Calculated properties

[r2SCAN meta-GGA] LaRh₃ in R3̄m: Eliashberg coupling constant λ = 1.12, relative contribution of the three lowest phonon branches to λ = 50 %, T_c = 5.8 K, T_c^aniso = 6.2 K, Tc (McMillan) = 6.0 K, Allen-Dynes superconducting critical temperature = 6.5 K; vs measured: LaRh3 (CeNi3 type, P63/mmc): superconducting temperature 2.6 K
[r2SCAN meta-GGA] MgRhTi in P4/nmm: Eliashberg coupling constant λ = 0.29, relative contribution of the three lowest phonon branches to λ = 22 %, T_c = 0.00 K, T_c^aniso = 0.00 K, electronic specific heat coefficient γ including electron-phonon enhancement = 4.7 mJ/(K² mol of formula units), total density of states at E_F (spin up + spin down) = 0.51 per eV per atom
[PBEsol with spin–orbit coupling] TaW₃ in P4/mmm: Eliashberg coupling constant λ = 0.18, relative contribution of the three lowest phonon branches to λ = 27 %, T_c = 0.00 K, T_c^aniso = 0.00 K, electronic specific heat coefficient γ including electron-phonon enhancement = 4.3 mJ/(K² mol of formula units), total density of states at E_F (spin up + spin down) = 0.39 per eV per atom
[r2SCAN meta-GGA] CaZn2Al2 in I4/mmm: Eliashberg coupling constant λ = 0.32, relative contribution of the three lowest phonon branches to λ = 28 %, T_c = 0.00 K, T_c^aniso = 0.00 K, electronic specific heat coefficient γ including electron-phonon enhancement = 5.2 mJ/(K² mol of formula units), total density of states at E_F (spin up + spin down) = 0.33 per eV per atom
[r2SCAN meta-GGA] As₂SSc₃ in P3̄m1: Eliashberg coupling constant λ = 0.25, relative contribution of the three lowest phonon branches to λ = 11 %, T_c = 0.00 K, T_c^aniso = 0.00 K, electronic specific heat coefficient γ including electron-phonon enhancement = 5.1 mJ/(K² mol of formula units), total density of states at E_F (spin up + spin down) = 0.29 per eV per atom
[r2SCAN meta-GGA] As₂KRh₂ in I4/mmm: Eliashberg coupling constant λ = 0.25, relative contribution of the three lowest phonon branches to λ = 31 %, T_c = 0.00 K, T_c^aniso = 0.00 K, electronic specific heat coefficient γ including electron-phonon enhancement = 4.3 mJ/(K² mol of formula units), total density of states at E_F (spin up + spin down) = 0.29 per eV per atom
[r2SCAN meta-GGA] Au₂Ho in I4/mmm: Eliashberg coupling constant λ = 0.22, relative contribution of the three lowest phonon branches to λ = 44 %, superconducting T_c without 4f moments = 0.00 K, SC transition temperature including gap anisotropy in the absence of 4f moments = 0.00 K, electronic specific heat coefficient γ including electron-phonon enhancement = 2.8 mJ/(K² mol of formula units), total density of states at E_F (spin up + spin down) = 0.33 per eV per atom
[r2SCAN meta-GGA] AlRh₄Si₃ in R3: Eliashberg coupling constant λ = 0.72, relative contribution of the three lowest phonon branches to λ = 31 %, T_c = 5.8 K, T_c^aniso = 6.5 K, Tc (McMillan) = 6.3 K, Allen-Dynes superconducting critical temperature = 6.5 K
[DFT (PBEsol)] B₄Mg₂Ru₅ in Pbam: Eliashberg coupling constant λ = 0.29, relative contribution of the three lowest phonon branches to λ = 17 %, T_c = 0.00 K, T_c^aniso = 0.25 K, electronic specific heat coefficient γ including electron-phonon enhancement = 13 mJ/(K² mol of formula units), total density of states at E_F (spin up + spin down) = 0.40 per eV per atom